Computed values

CeNaFr2F6 (Fm-3m) / r2SCAN+U / Ce–F nearest-neighbor distance: 2.30 angstrom / Na–F nearest-neighbor distance: 2.35 angstrom / Fr–F nearest-neighbor distance: 3.29 angstrom
ScCuRbS3 (Cmcm) / r2SCAN / Cu–S nearest-neighbor distance: 2.26 angstrom / Sc–S nearest-neighbor distance: 2.59 angstrom / Rb–S nearest-neighbor distance: 3.38 angstrom
SnSHI (C2/m) / r2SCAN+rVV10 / H–S nearest-neighbor distance: 1.35 angstrom / Sn–S nearest-neighbor distance: 2.76 angstrom / Sn–I nearest-neighbor distance: 3.00 angstrom
Rh2NiY4 (R-3m) / r2SCAN / Y–Rh nearest-neighbor distance: 2.92 angstrom / Y–Ni nearest-neighbor distance: 2.93 angstrom